Calculated properties

formula  space group  functional  result
ZnSeO3 (zinc selenite)  Pnma, #62  r²SCAN shifted to the HSE06 gap  n∞ 2.03; electronic dielectric constant 4.11; RI at 589 nm 2.07; zero-frequency electronic birefringence Δn(0) 0.151; birefringence value (Δn) at λ = 589 nm 0.161; νd 36
La4Ti3O12  P-1  r²SCAN shifted to the HSE06 gap  n∞ 2.06; electronic dielectric constant 4.23; RI at 589 nm 2.10; zero-frequency electronic birefringence Δn(0) 0.064; birefringence value (Δn) at λ = 589 nm 0.072; νd 32
C2H8Co2O8P2  P21/c  r²SCAN+rVV10 shifted to the HSE06 gap  n∞ 1.61; electronic dielectric constant 2.61; RI at 589 nm 1.63; zero-frequency electronic birefringence Δn(0) 0.029; birefringence value (Δn) at λ = 589 nm 0.030; νd 75
BaMnF6  R-3  r²SCAN+U shifted to the HSE06 gap  n∞ 1.60; electronic dielectric constant 2.55; RI at 589 nm 1.62; zero-frequency electronic birefringence Δn(0) 0.003; birefringence value (Δn) at λ = 589 nm 0.003; νd 43
SrAg2O4  I41/a  r²SCAN shifted to the HSE06 gap  n∞ 2.50; electronic dielectric constant 6.27; RI at 589 nm 2.75; zero-frequency electronic birefringence Δn(0) 0.382; birefringence value (Δn) at λ = 589 nm 0.481; E_onset (direct absorption, α = 1/μm) 2.67 eV
rubidium copper vanadium sulfide (Rb2CuVS4)  Fddd, #70  r²SCAN+rVV10 shifted to the HSE06 gap  n∞ 2.26; electronic dielectric constant 5.10; RI at 589 nm 2.50; zero-frequency electronic birefringence Δn(0) 0.278; birefringence value (Δn) at λ = 589 nm 0.392; E_onset (direct absorption, α = 1/μm) 2.60 eV
ordered Cs0.75K0.25H  Cmmm, #65  r²SCAN+rVV10 shifted to the HSE06 gap  n∞ 1.68; electronic dielectric constant 2.84; RI at 589 nm 1.74; zero-frequency electronic birefringence Δn(0) 0.003; birefringence value (Δn) at λ = 589 nm 0.003; νd 15
NaSrBi  P-62m  r²SCAN shifted to the HSE06 gap+SOC  n∞ 3.32; electronic dielectric constant 11.0; RI at 589 nm 3.48; zero-frequency electronic birefringence Δn(0) 0.039; birefringence value (Δn) at λ = 589 nm 0.422; E_onset (direct absorption, α = 1/μm) 0.60 eV
La5CuTi2O7S5  Pnma  r²SCAN shifted to the HSE06 gap  n∞ 2.41; electronic dielectric constant 5.82; RI at 589 nm 2.58; zero-frequency electronic birefringence Δn(0) 0.075; birefringence value (Δn) at λ = 589 nm 0.166; E_onset (direct absorption, α = 1/μm) 2.59 eV
GeClF3  P2_1, #4  r²SCAN+rVV10 shifted to the HSE06 gap  n∞ 1.51; electronic dielectric constant 2.29; RI at 589 nm 1.53; zero-frequency electronic birefringence Δn(0) 0.100; birefringence value (Δn) at λ = 589 nm 0.107; νd 60
cesium rubidium europium fluoride (CsRb2EuF6)  C2/m, #12  r²SCAN shifted to the HSE06 gap  n∞ 1.38; electronic dielectric constant 1.92; RI at 589 nm 1.39; zero-frequency electronic birefringence Δn(0) 0.003; birefringence value (Δn) at λ = 589 nm 0.004; νd 120
potassium calcium thorium sulfide (K2CaThS4)  P2/m, #10  r²SCAN+rVV10 shifted to the HSE06 gap  n∞ 2.11; electronic dielectric constant 4.44; RI at 589 nm 2.20; zero-frequency electronic birefringence Δn(0) 0.102; birefringence value (Δn) at λ = 589 nm 0.124; νd 16